| compound | symmetry | system | theory | workfunction [eV] |
|---|---|---|---|---|
| ScHfAu2Ga2 | P-6m2 | (0001) surface, ending in Au over Ga | r2SCAN | 4.87 |